- glassy In–Ge–Te–Se (18 at.% In, 27 at.% Ge, 26 at.% Te and 29 at.% Se): r²SCAN with HSE06's shift (remark: a learned potential made the glass) RI at 1550 nm 3.694
- glassy Ge–Si–Se (23 at.% Ge, 17 at.% Si and 60 at.% Se): r²SCAN with HSE06's shift (remark: a learned potential made the glass) RI at 1550 nm 2.589
- glassy Ge–Sb–Se (49 at.% Ge, 12 at.% Sb and 39 at.% Se): r²SCAN with HSE06's shift (remark: a learned potential made the glass) RI at 1550 nm 4.124
- amorphous Ge33Te35Se32: r²SCAN with HSE06's shift (remark: a learned potential made the glass) RI at 1550 nm 3.550
- amorphous Ge27Sb26Se28S19: r²SCAN with HSE06's shift (remark: a learned potential made the glass) RI at 1550 nm 3.897
- glassy Ge–Sb–Te–Se (40 at.% Ge, 26 at.% Sb, 14 at.% Te and 20 at.% Se): r²SCAN with HSE06's shift (remark: a learned potential made the glass) RI at 1550 nm 4.774
- glassy As–Sb–Te–Se (26 at.% As, 31 at.% Sb, 11 at.% Te and 32 at.% Se): r²SCAN with HSE06's shift (remark: a learned potential made the glass) RI at 1550 nm 4.152
- glassy Ga–Te–Se (23 at.% Ga, 7 at.% Te and 70 at.% Se): r²SCAN with HSE06's shift (remark: a learned potential made the glass) RI at 1550 nm 3.007
- glassy Ge–Sb–Te–Se (42 at.% Ge, 24 at.% Sb, 11 at.% Te and 23 at.% Se): r²SCAN with HSE06's shift (remark: a learned potential made the glass) RI at 1550 nm 4.442
- glassy Ge–Te–Se (44 at.% Ge, 12 at.% Te and 44 at.% Se): r²SCAN with HSE06's shift (remark: a learned potential made the glass) RI at 1550 nm 3.429
- glassy Ge–Sb–Te–S (7 at.% Ge, 19 at.% Sb, 44 at.% Te and 30 at.% S): r²SCAN with HSE06's shift (remark: a learned potential made the glass) RI at 1550 nm 3.982
- amorphous Ga16Se52Te32: r²SCAN with HSE06's shift (remark: a learned potential made the glass) RI at 1550 nm 3.670